Simulation summary

According to DFT (PBEsol), Ga5 Sr1 (P6/mmm) has a cell volume V (6 atoms) of 121.9 Å³.